{"compound": "SrCaLa2In4", "space_group": "R-3m", "system": "Sn substituting for In (14-fold site), 1 in 16", "method": "r2SCAN+SOC", "remark": "doubtful: it includes the strain energy of another functional's geometry", "substitution energy [eV]": -0.4}